Simulation summary

When CuGe$_2$PdY (No. 119) is calculated with DFT (r2SCAN), the 4d-projected local density of states at the Fermi level per eV per yttrium atom is 0.48, the 4d-projected local density of states at the Fermi level per eV per palladium atom is 0.22, the 3d-projected local density of states at the Fermi level per eV per copper atom is 0.12, the 4s-projected local density of states at the Fermi level per eV per germanium atom is 0.038 and the 4p-projected local density of states at the Fermi level per eV per germanium atom is 0.28.
When MnRh$_2$Sr$_2$ (No. 71) is calculated with DFT (r2SCAN), the 4d-projected local density of states at the Fermi level per eV per strontium atom is 0.29, the 3d-projected local density of states at the Fermi level per eV per manganese atom is 0.22 and the 4d-projected local density of states at the Fermi level per eV per rhodium atom is 0.39.